* ordered Sc0.5Al0.5N (P3m1, No. 156), (0001) in-plane biaxial strain of -1.6%: HSE06+BSE real part of the complex refractive index at 589 nm with excitonic effects 2.501
* BiPO4 (Cmcm, No. 63): HSE06+BSE real part of the complex refractive index at 589 nm with excitonic effects 2.161
* Xe (P63/mmc, No. 194), pressurized to 3 GPa: HSE06+BSE real part of the complex refractive index at 589 nm with excitonic effects 1.849; vs experiment: Xe (solid, Fm-3m) at ambient pressure: refractive index = 1.485 (at 589 nm, 80 K)
* Ga2AlN3 (I-4m2, No. 119): HSE06+BSE real part of the complex refractive index at 589 nm with excitonic effects 2.365
* Al2TeSe4 (I4/m): G0W0+BSE real part of the complex refractive index at 589 nm with excitonic effects 3.091
* AgBaCoH6 (F-43m), on the lattice of NaBaCoH6: HSE06+BSE real part of the complex refractive index at 589 nm with excitonic effects 2.202
* Rb3ClBr2 (Immm): HSE06+BSE real part of the complex refractive index at 589 nm with excitonic effects 1.746
* Sr2ZrHfO6 (Fm-3m, No. 225), at the lattice parameters of Sr2ZrTiO6: HSE06+BSE real part of the complex refractive index at 589 nm with excitonic effects 2.083